Simulation summary

Zn5TeSe4 (I-4m2)
functional: r2SCAN+rVV10
total spin moment: 0.00 μB/formula unit

CsCl-type CsAu (Pm-3m)
functional: DFT (r2SCAN)
total spin moment per formula unit: 0.00 μB

Co<sub>5</sub>Ni (P-3m1)
functional: DFT (r2SCAN)
magnetic moment: 10.28 μB per formula unit

MnNiAlSi (F-43m)
functional: DFT (r2SCAN)
total spin moment: 0.25 μB/formula unit

GeSiO4 (C2221)
functional: DFT (r2SCAN)
net moment: 0.00 μB/formula unit

Ag5Au2Al (Pbam)
functional: DFT (r2SCAN)
total spin moment per formula unit: 0.00 μB

InPb (P-6m2)
functional: DFT (r2SCAN)
magnetic moment: 0.00 μB per formula unit

EuW<sub>2</sub>Fe<sub>10</sub> (Immm)
functional: PBE+U
remark: another spin order may be lower
magnetic moment: 11.38 μB/formula unit

Rb<sub>2</sub>Hg<sub>3</sub>Sn<sub>2</sub>F<sub>12</sub> (C2/m)
functional: r2SCAN+rVV10
net magnetic moment: 0.00 μB per formula unit

Ba3CaTi4O10 (I4/mmm)
functional: r2SCAN+SOC
remark: another spin order may be lower
total spin moment per formula unit: 0.72 μB

NaLiTe (P6<sub>3</sub>/mmc)
functional: DFT (PBE)
total spin moment: 0.00 μB/formula unit

HfMnPd6 (P4/mmm)
functional: hybrid DFT (HSE06)
remark: another spin order may be lower
total spin moment per formula unit: 4.72 μB

Fe3Ga2 (R-3m)
functional: OFR2
total magnetic moment: 6.42 μB per formula unit

Al<sub>2</sub>SiO<sub>5</sub> (Pmmn)
functional: DFT (r2SCAN)
magnetic moment: 0.00 μB/formula unit

L10 TiRh
functional: revPBE
total magnetic moment: 0.00 μB per formula unit

MgPdIn (Pnma)
functional: DFT (r2SCAN)
net magnetic moment: 0.00 μB per formula unit